Computed values

Crystal & Symmetry & System & Functional & Remark & Result \\
\hline
AlMoTi$_2$N$_2$ & Imm2 & under 16 GPa & DFT-HSE06 & - & mean density of states in a window of roughly ±0.2 eV centred on E$_F$ 0.448 states/eV per atom \\
GaLa$_2$Te & Cmcm & - & DFT-r2SCAN & - & lowest zone-center optical phonon frequency (negative if imaginary) 38.87 cm-1 \\
EuNa$_2$IO$_6$ & P2$_1$/c & - & r²SCAN shifted to the HSE06 gap & - & refractive index n for 589 nm light polarised at 10° to the c axis 1.83; refractive index (589 nm, nearly ⊥ bc plane) 1.85; real part of the refractive index for E ∥ b at 589 nm 1.89 \\
HfNbAl6 & P4/mmm & - & DFT-r2SCAN & - & incompressibility 125 GPa \\
Ga$_3$Cu$_8$Ti$_5$ & Pmmm & - & DFT-r2SCAN & - & incompressibility 145 GPa \\
Pt$_2$UCaGe$_2$ & Pmn2$_1$ & (011) face & DFT-r2SCAN & - & E$_{surf}$ 1.02 J m-2 \\
SnBi$_2$Se$_4$ & R$\bar{3}$m & - & r²SCAN+rVV10 & - & average second-order on-site IFC of Bi atoms 83 N/m; average second-order on-site IFC of Sn atoms 50 N/m; average second-order on-site IFC of Se atoms 68 N/m \\
Pd$_4$VTi & Pmmm & - & DFT-r2SCAN & - & electric field gradient (EFG) V$_{zz}$ at titanium nuclei -1.77 ×10²¹ V/m²; Ti quadrupolar asymmetry parameter η$_Q$ 0.80; unsigned quadrupole coupling constant (QCC) of Ti 10.6 MHz; highest Ti NQR frequency 2.11 MHz; electric field gradient (EFG) V$_{zz}$ at vanadium nuclei 2.38 ×10²¹ V/m²; V quadrupolar asymmetry parameter η$_Q$ 0.58 \\
Cs$_2$W$_3$O$_{12}$Te & P6$_3$ & - & r²SCAN+D4 & - & G$_{iso}$ 31.9 GPa; Young's modulus (isotropic average) 81.2 GPa; Poisson's ratio (polycrystalline average) 0.274; single-crystal elastic constant C11 163 GPa; single-crystal elastic constant C12 65.2 GPa; single-crystal elastic constant C13 31.7 GPa \\
hexagonal Zr(0001) on top of cubic InSb(111)A & - & - & r²SCAN+rVV10 & - & shortest nearest-neighbour distance across the interface 2.94 Å \\
O3-TiNaO$_2$ & R$\bar{3}$m & - & DFT-r2SCAN & - & elastic shear modulus 85 GPa; Young modulus 209 GPa \\
C13H9BrF5N & Pc & - & r²SCAN+rVV10 & - & unsigned quadrupole coupling constant (QCC) of Br 58.3 MHz; highest Br NQR frequency 30.5 MHz \\
CoF$_2$ & Pnma & - & r²SCAN+U & - & electron density-of-states effective mass 23 mₑ; effective density of states for electrons at T = 300 K 2.8e+21 per cm³; energy difference from the first conduction band to the next with the same spin 0.00 eV; effective mass of holes 29 mₑ; density-of-states mass m$_d$* for holes 32 mₑ; effective valence band density of states (300 K) 4.5e+21 per cm³ \\
Tl2Ni(H2P2O7)2·2H2O & P-1 & - & r²SCAN+U+rVV10 & - & electron density-of-states effective mass 2.5 mₑ; effective density of states for electrons at T = 300 K 9.7e+19 per cm³; energy difference from the first conduction band to the next with the same spin 0.01 eV; opposite-spin CB edge relative to the overall CB minimum 0.35 eV; effective mass of holes 4.2 mₑ; density-of-states mass m$_d$* for holes 2.6 mₑ \\
SnPb$_2$Pt$_2$NiCe$_3$ & Amm2 & - & DFT-r2SCAN & - & local magnetic moment on Ni 0.04 μB \\
cubic Rb$_2$TeBr$_6$ & - & cell and ions relaxed in r2SCAN+rVV10 & DFT-HSE06 & - & calculated min. direct gap 2.76 eV \\
PbLi$_2$GeSe$_4$ & I$\bar{4}$2m & (100) face, d$_{slab}$ = 6.8 Å & GW (G0W0 from r²SCAN) & - & calculated E$_g$ (direct) 3.076 eV \\
BiGa2AlSe6 & C2/c & - & r²SCAN + SOC & - & r2SCAN E$_g$ w/ SOC 1.50 eV \\
La3BO3N2 & Pnma & F on O's site, site 4c at 0.47 0.25 0.11, in the growth that favours it most & r²SCAN with HSE06 band edges & further charges may be stable & formation energy E$_f$ of the defect with charge +1 for a Fermi level at the top of the valence band -2.13 eV \\
bobjonesite (VO(SO$_4$)·3H$_2$O) & - & - & r²SCAN+U+rVV10 & - & magnetic Curie temperature 0.31 K; T$_{MF}$ 0.84 K; Θ$_{CW}$ 0.84 K; magnon bandwidth 0.81 meV; quadratic spin-wave dispersion coefficient 0.94 meV Å²; exchange stiffness constant A$_{ex}$ 0.00 pJ/m \\
ScSmO$_3$ & Pnma & - & revPBE+D3 & - & incompressibility 166 GPa \\
CaGeO3 & I41/a & Ca on Ge's site, site 4b at 0 0.25 0.62 & DD-RSH-CAM & further charges may be stable & (-1/-2) double acceptor level above the valence band 2.64 eV; (-1/-2) double acceptor level below the conduction band 3.76 eV \\
AlPdHf$_2$ & P4/nmm & - & DFT-r2SCAN & - & DOS at the Fermi level (SOC included) 0.50 per eV per atom \\
NiBaCl$_5$ & Immm & - & r²SCAN+U+rVV10 shifted to the HSE06 gap & - & calculated offset of the absorption onset above the band gap 0.20 eV; direct absorption onset at α = 10 μm⁻¹ 1.91 eV; α$_{direct}$ at λ = 589 nm 20 per μm; ideal PCE at 0.5 μm absorber thickness (direct transitions only) 24.6 % \\